Calculated properties

Crystal	Symmetry	Case	Method	Remark	Result
La3AlO6	Cmc21	O vacancy, site 8b at 0.16 0.01 0.27	DD-RSH-CAM	-	(2+/+) level relative to the valence band maximum 4.45 eV; (2+/+) level's depth below the conduction band minimum 2.71 eV; (+/0) level relative to the valence band maximum 5.62 eV; (+/0) level's depth below the conduction band minimum 1.54 eV; (0/-) level relative to the valence band maximum 6.45 eV; (0/-) level's depth below the conduction band minimum 0.70 eV
C7H3NO4Pb	P21/c	-	r2SCAN+rVV10	-	electric field gradient (EFG) V$_{zz}$ at lead nuclei -22.3 ×10²¹ V/m²; lead electric field gradient (EFG) asymmetry parameter 0.46; electric field gradient (EFG) V$_{zz}$ at nitrogen nuclei -7.69 ×10²¹ V/m²; nitrogen electric field gradient (EFG) asymmetry parameter 0.24; magnitude of e²qQ/h at the N site 3.80 MHz; frequency of the uppermost N NQR line 3.08 MHz
orthorhombic AgCs$_{2}$F$_{4}$	Cmce	-	RPBE	-	lattice parameter a 14.724 angstrom; b 6.953 angstrom; cell length c 6.953 angstrom
amorphous Y2O3	-	holes trapped by the film itself	HSE06 hybrid DFT	this method missed its lab check; a learned potential made the glass	standard deviation of the site distribution of vertical levels for the +1 to 0 transition, referenced to the valence band top 0.39 eV
B19 TiAu	Pmma	-	HSEsol	-	calculated band gap 0.00 eV
olivine cobalt(II) orthosilicate	-	-	DFT (PBE)	in its own antiferromagnetic order	magnetic moment 0.00 μB/atom
Im-3m Ta(110) on 4H SiC(10-10)	-	-	r2SCAN+rVV10	-	d$_{min}$ (film–substrate) 2.08 angstrom; interface dipole (ID) 0.130 eV
rhombohedral Ti$_{4}$CN$_{3}$	R$\bar{3}$m	-	r2SCAN meta-GGA	-	volume per atom 9.6 Å^3/atom
triclinic C$_{21}$H$_{14}$BrFO$_{2}$S	P$\bar{1}$	-	HSE06 hybrid DFT	-	calculated band gap 3.30 eV
Fm-3m Al(111) on P-3m1 CaO2H2(0001)	-	-	r2SCAN+rVV10	this method failed a lab check: work of separation	interfacial work of separation 0.286 J/m²
ferroelectric orthorhombic zirconium oxide	-	hole transport	HSE06 + spin-orbit coupling	-	largest ratio of power factor to scattering time at 300 K 12 ×10¹⁰ W/(m K² s); largest ratio of power factor to scattering time at 600 K 32 ×10¹⁰ W/(m K² s); largest ratio of power factor to scattering time at 900 K 45 ×10¹⁰ W/(m K² s)
Ca3HfNb3N8	R-3m	-	r2SCAN meta-GGA	-	Fermi-level DOS including spin-orbit effects 0.16 per eV per atom; spin-orbit-corrected cohesive energy E$_{coh}$ 6.02 eV/atom
Ti2Cu2Ga3	Cmcm	-	r2SCAN meta-GGA	-	heat of formation -0.34 eV/atom
monoclinic In$_{3}$AgAc$_{2}$	Cm	-	r2SCAN meta-GGA	-	heat of formation -0.57 eV/atom
spinel hafnium(IV) nitride	-	evaluated at temperature T = 300 K	r2SCAN meta-GGA	-	median mean free path of heat carriers 81 nm; κ-weighted median phonon speed 3.0 km s⁻¹; median relaxation time of heat-carrying phonons 26 ps
C17H15NO4S	P-1	-	r2SCAN+rVV10	-	N 2p PDOS per atom integrated over occupied states 3.7; N 2p-band center vs. VBM (occupied states) -3.85 eV; S 3p PDOS per atom integrated over occupied states 1.4; S 3p-band center vs. VBM (occupied states) -7.65 eV
tetragonal In$_{2}$CuPS$_{2}$	I$\bar{4}$m2	-	r2SCAN meta-GGA	-	magnitude of e²qQ/h at the In site 74.0 MHz; frequency of the uppermost In NQR line 11.3 MHz; electric field gradient (EFG) V$_{zz}$ at phosphorus nuclei 1.30 ×10²¹ V/m²; phosphorus electric field gradient (EFG) asymmetry parameter 0.00; electric field gradient (EFG) V$_{zz}$ at sulfur nuclei -6.02 ×10²¹ V/m²; sulfur electric field gradient (EFG) asymmetry parameter 0.96
rhombohedral Ca$_{3}$Sb$_{2}$S$_{4}$Te$_{2}$	R$\bar{3}$m	(0001)-plane biaxial strain: +0.75%	rVV10	-	frequency of the lowest Γ-point optical mode (negative values denote imaginary frequencies) 25.09 1/cm
non-crystalline 83SiO$_{2}$·10.5P$_{2}$O$_{5}$·6.4Li$_{2}$O	-	-	r2SCAN+rVV10	a learned potential made the glass; this method failed its lab check; its conductivities tend to be low	thermal conductivity at 100 K from Allen-Feldman theory 0.411 W/m·K; thermal conductivity at 150 K from Allen-Feldman theory 0.567 W/m·K; thermal conductivity at 200 K from Allen-Feldman theory 0.679 W/m·K; thermal conductivity at 250 K from Allen-Feldman theory 0.760 W/m·K; thermal conductivity at 400 K from Allen-Feldman theory 0.909 W/m·K; thermal conductivity at 500 K from Allen-Feldman theory 0.963 W/m·K
CsIO3	Pmn21	(110) surface, 15.0 Å film	MACE-MPA-0 (machine-learned potential)	-	surface energy per unit area 0.24 J/m²
tetragonal Ga6PdNd	P4/mmm	-	HSEsol	-	calculated band gap 0.00 eV
CdGaAlSiAs4	I-4	-	r2SCANh	-	volume per atom 23.2 Å^3/atom
monoclinic Au$_{8}$Cu$_{2}$Mg	C2/m	-	r2SCAN meta-GGA	-	density of electronic states at ε$_{F}$ 0.28 per eV per atom
Sr2Rh3	Cmce	-	r2SCAN meta-GGA	-	Sr 4d projected DOS at the Fermi level (states/eV per Sr atom) 0.15; Rh 4d projected DOS at the Fermi level (states/eV per Rh atom) 0.88